Calculated properties

At the r²SCAN level, CuAlF6 (R-3) shows an elastic constant (C15) of -7.5 GPa. At the r2SCAN and HSE06 level, AlCr5Se8 (F-43m) shows an elastic constant (C11) of 112 GPa, an elastic constant (C12) of 60.2 GPa and an elastic constant (C44) of 38.0 GPa.